Computed values

Calculations on a vacant Se site (VSe) in ordered Mg0.5Hg0.25Zn0.25Se in I-42m with HSE06 (remark: further charges may be stable) yield a (2+/0) CTL above the VBM of 1.14 eV and a (2+/0) CTL below the CBM of 0.99 eV.

With r2SCAN+rVV10, we obtain for C8H12BGaIN4S2 in C2/m an E_hull of 263 meV per atom, an atomisation energy per atom of 4.50 eV/atom, a crystal density of 2.15 g/cm^3 and an E_form (SOC) of -0.156 eV/atom.

With PBE0, we obtain for the complex formed by a N-for-O substitution and an interstitial H atom (N_O–H_i) in InGaZnO4 in P2/m (long-range-ordered alloy) a pairing energy for (N_O-H_i)× from N_O′ + H_i• (positive if bound) of 1.43 eV.

Calculations on BaSrAu4 in Immm with r2SCAN+rVV10 yield a cell volume per atom of 26.3 A^3/atom.